formula	space group	functional	width of the spectral range with hyperbolic behavior [eV]	C* (CIE L*C*h)	L* colour parameter	CIELAB a*	b*	plasma energy (minimum over polarisation directions) [eV]
V5TaC4	C2/m, monoclinic	r²SCAN	0.00	4	78	-2	3	2.22
ZnSc2N	P63/mmc, hexagonal	r²SCAN	0.00	8	65	8	-2	2.20